Compound & Space group & Method & Result \\
\hline
Na$_3$Ag$_3$As$_2$ & R-3m, no. 166 & r²SCAN & unit-cell volume (hexagonal axes, Z = 3) 555.1 Å³; volume per atom 23.13 Å³ \\
CaRu$_3$B$_2$ & P6/mmm, no. 191 & GGA-PBEsol & volume of the unit cell (6 atoms) 77.40 Å³ \\
HfV$_4$O$_6$ & Pnma, no. 62 & r2SCAN+U & unit-cell volume 478.3 Å³; number of atoms in the cell 44 \\
Li$_6$CoSb$_2$ & P-62m, no. 189 & GGA-PBEsol & unit cell volume 156.4 Å³; number of atoms in the cell 9; volume per atom 17.38 Å³ \\